We ran LDA on ordered Sc0.5In0.5N [P3m1, no. 156] (-4.5% uniaxial strain along [1-100], other dimensions held) and found that its energy relative to the unstrained cell is 21.73 meV/atom and its uniaxial stress, positive in tension is -10.78 GPa. We ran r2SCAN on wurtzite zinc(II) oxide [P63mc, no. 186] and found that its formation energy is -1.64 eV per atom. Measurements on it find a formation enthalpy of -348.3 kJ/mol (zincite, 298 K). When a S-on-Ge antisite (S_Ge) in β-germanium(IV) sulfide (site 4e at 0.34 0.5 0.7, in the growth that favours it most) is calculated with r2SCAN+rVV10 with HSE06 band edges (remark: further charges may be stable), the formation energy with Fermi level in mid gap is 2.06 eV. We ran r2SCAN on BaFeN2 [Cmce] and found that its shear modulus is 25 GPa and its Young's modulus is 68 GPa. When Nb2 P4 Ta1 W1 [Pmm2, no. 25] is calculated with HSE06, the theoretical band gap is 0.00 eV. When C1 Mo2 Si2 Sr1 [P4/mmm, no. 123] is calculated with r2SCAN, the volume is 16.6 Å³ per atom. When Sc2IrCu [P4/mmm] is calculated with r2SCAN, the states at the Fermi level per eV per atom of its element (Sc 3d) is 0.55, the states at the Fermi level per eV per atom of its element (Ir 5d) is 0.24 and the states at the Fermi level per eV per atom of its element (Cu 3d) is 0.13. When Al1 Cr1 O2 Zr6 [Amm2, no. 38] (at 8 GPa) is calculated with r2SCAN, the lattice constant a is 8.701 Å, the lattice constant b is 3.296 Å, the lattice constant c is 11.19 Å, the density is 6.811 g/cm³, the mean distance to the nearest neighbour is 2.358 Å and the shortest distance from Zr to its first shell of neighbours is 2.246 Å.